Computed values

r²SCAN+U+rVV10 run on V(C4O4)(OH)·3H2O (P-1) finished: net spin moment = 0.1 Bohr magnetons per atom